Calculated properties

Rb2Sc2ZrS6 (C2/m)
functional: r²SCAN+rVV10
shortest Zr–S bond length: 2.57 angstrom
shortest Sc–S bond length: 2.59 angstrom
shortest Rb–S bond length: 3.27 angstrom

KYIn2Cl6 (R3, No. 146), +4.5% shear deformation between [1-100] and [0001]
functional: r2SCAN
remark: doubtful: two programs disagree under PBEsol
electron band mass: 0.98 mₑ

Ca2MgN6C6O6 (R-3, No. 148)
functional: MACE-MPA-0 (machine-learned potential)
volume per atom: 10.4 Å³/atom

Cs2Cu3F8 (C2/m, No. 12)
functional: r2SCAN
hull distance: 60 meV/atom
cohesion energy: 3.72 eV per atom
mass density: 4.39 g/cm3

ZnThN2 (P63/mmc)
functional: HSE06
volume per atom: 18.2 Å³/atom

SrMgZnAl2 (I-4m2, No. 119)
functional: PBEsol+D3(BJ)
DOS near E_F (about ±0.2 eV): 0.454 states/eV per atom

TeSe3O (P1, No. 1), calculated at 300 K
functional: r²SCAN+rVV10
cubic force at classical thermal amplitudes (% of harmonic): 18
percent of heat-carrying phonon scattering due to four-phonon processes: 14
tunnelling contribution as a percentage of thermal conductivity: 26

LaY2Se4 (Cmcm, No. 63)
functional: r²SCAN+rVV10
modulus of elasticity in shear: 32.1 GPa
Young's modulus of elasticity: 83.2 GPa
Poisson coefficient: 0.30
mass density: 5.59 g/cm3
bulk modulus under hydrostatic loading: 68.1 GPa
elastic anisotropy index Aᵁ: 0.44

Mg2Pd8Sb (C2/m)
functional: r2SCAN
volume-specific absorption cross-section σ_abs/V of a small sphere in H₂O (400–700 nm): 21 μm²/μm³
volume-specific absorption cross-section σ_abs/V of a small sphere in H₂O (700–1350 nm): 5.1 μm²/μm³

Rb2Ba3Cu2Sb2S10 (C2/m, No. 12), free carriers (electrons)
functional: HSE06 + spin-orbit coupling
thermoelectric power at 600 K and a carrier density of 1e+18 cm⁻³: -646 μV K⁻¹
thermoelectric power at 600 K and a carrier density of 1e+19 cm⁻³: -448 μV K⁻¹
thermoelectric power at 600 K and a carrier density of 1e+20 cm⁻³: -254 μV K⁻¹
thermoelectric power at 600 K and a carrier density of 1e+21 cm⁻³: -81 μV K⁻¹

scheelite-type calcium selenate
functional: r²SCAN+rVV10
α_V/3 at room temperature (r2SCAN, full QHA): 13.9 10⁻⁶/K
absolute ratio of negative- to positive-Grüneisen mode contributions to thermal expansion at room temperature, calculated with r²SCAN: 0.00 %

In0.75Ga0.25As0.75Sb0.25/InAs1−xSbx (x = 0.125) interface, strained to Al0.75Ga0.25Sb (001)
functional: HSE06 + spin-orbit coupling
band offset CBM(InAs0.875Sb0.125) − CBM(In0.75Ga0.25As0.75Sb0.25): -0.044 eV
band offset VBM(In0.75Ga0.25As0.75Sb0.25) − VBM(InAs0.875Sb0.125): 0.111 eV
calculated energy gap of In0.75Ga0.25As0.75Sb0.25: 0.051 eV
calculated energy gap of InAs0.875Sb0.125: 0.118 eV

TaMo2B4 (Immm, No. 71)
functional: r2SCAN
modulus of elasticity in shear: 216 GPa
Young's modulus of elasticity: 529 GPa
Poisson coefficient: 0.23
mass density: 10.1 g/cm3
bulk modulus under hydrostatic loading: 322 GPa
elastic anisotropy index Aᵁ: 0.15

SmPt4B (P6/mmm, No. 191)
functional: r2SCAN
volume per atom: 16.3 Å³/atom

Hf2ON2 (P1)
functional: r2SCAN
electron band mass: 0.68 mₑ

K3Ga2Sb2 (Immm, No. 71)
functional: r²SCAN+rVV10
visible light transmittance of a 10 nm film: 49 %
width of the hyperbolic region: 0.43 eV
average interband ε₂ between 800 and 2500 nm: 1.4

Ge3MoN3 (P-3m1)
functional: r2SCAN
formation energy: -0.17 eV per atom

Ba2NiP(11-20) surface (R3m, No. 160), film thickness 6.1 Å
functional: HSE06
DOS near E_F (about ±0.2 eV): 0.489 states/eV per atom

ZrZnIn (Cmmm, No. 65)
functional: r2SCAN
unscreened plasma energy of the conduction electrons: 3.63 eV
minimum unscreened plasma energy over polarizations: 2.95 eV
lowest volume plasmon energy E_p: 13.88 eV
α_s (opaque sample): 47 %
visible light transmittance of a 10 nm film: 28 %
width of the hyperbolic region: 0.00 eV

Au2InTe3 (Cc, No. 9), calculated at 300 K
functional: r²SCAN+rVV10
remark: metallic, and in good metals electrons carry most of the heat; the lattice part leaves out scattering by electrons, so may be too high
κ_lat: 0.89 W/mK
k_L (no isotope scattering): 0.90 W/mK
κ_ph with boundary scattering for 100 nm grains: 0.57 W/mK
lattice thermal diffusivity: 0.70 mm²/s
isochoric volumetric heat capacity: 1.28 MJ/(m³ K)
heat-capacity-weighted anharmonic linewidth-to-frequency ratio in percent: 3.8

YCo2In (Pmma, No. 51)
functional: r2SCAN
principal component of the electric field gradient at the yttrium site: 4.69 ×10²¹ V/m²
Y-site field-gradient asymmetry parameter: 0.70
principal component of the electric field gradient at the indium site: 5.05 ×10²¹ V/m²
In-site field-gradient asymmetry parameter: 0.09
absolute value of the nuclear quadrupole coupling constant of indium: 94.3 MHz
highest-frequency In NQR line: 15.7 MHz

Ti4VIr5 (Pmmm, No. 47)
functional: r2SCAN
principal component of the electric field gradient at the vanadium site: -1.20 ×10²¹ V/m²
V-site field-gradient asymmetry parameter: 0.97
absolute value of the nuclear quadrupole coupling constant of vanadium: 1.50 MHz
highest-frequency V NQR line: 0.290 MHz

Sr3YIrO6 (R-3c)
functional: r²SCAN shifted to the HSE06 gap
refractive index perpendicular to the c axis at 589 nm: 2.07
index of refraction for c-polarized light (589 nm): 2.23

TiTaC2 (R-3m), (0001) surface, ending in half a plane of Ti over C
functional: r2SCAN
E_surf: 3.89 J m⁻²

m-zirconium(IV) oxide, Ga_Zr-N_O
functional: r2SCAN
binding energy E_b (> 0 is attractive) for (Ga_Zr–N_O)^{••••} from Ga_Zr′ + N_O^{•••••}: 2.58 eV
binding energy E_b (> 0 is attractive) for (Ga_Zr–N_O)^{•••} from Ga_Zr′ + N_O^{••••}: 2.53 eV
binding energy E_b (> 0 is attractive) for (Ga_Zr–N_O)′′ from Ga_Zr′ + N_O′: -0.07 eV

Ag2SnF6 (P-31m, No. 162)
functional: SG4
remark: doubtful
m_h* (harmonic average over directions): 2.717 mₑ

CdSnCl4 (P2/m, No. 10)
functional: r²SCAN+rVV10
average Bader volume of Cd: 16.2 Å^3
average Bader volume of Sn: 22.6 Å^3
average Bader volume of Cl: 30.7 Å^3

Sr3Zn2Si4 (C2/m, No. 12)
functional: r2SCAN
46 component of the elastic stiffness tensor in Voigt notation: -10.7 GPa

VMo3Ga2C2 (P3m1, No. 156)
functional: r2SCAN
formation energy: -0.24 eV per atom

orthorhombic Sb2Se3 (Pnma), -3% biaxial strain in the (100) plane
functional: r²SCAN+D3(BJ)
lowest ω_opt(Γ) (< 0 if imaginary): 16.26 cm^-1

Cu2WSe4 (P-42m)
functional: r²SCAN and r²SCAN+rVV10
largest component of the Pockels tensor: 1.56 pm/V
max. electro-optic FOM (n³r): 24.8 pm/V
max. EO figure of merit n³r/ε_r (ε_r parallel to the field): 3.41 pm/V

La6SiSe2S3 (C2/m, No. 12)
functional: r²SCAN+rVV10
per-atom electron population of the occupied La(5d) states: 2.1
per-atom electron population of the occupied La(4f) states: 0.2
occupied La 4f band centre relative to E_F: -2.35 eV
per-atom electron population of the occupied Si(3p) states: 2.9
occupied Si 3p band centre relative to E_F: -1.47 eV
per-atom electron population of the occupied Se(4p) states: 4.5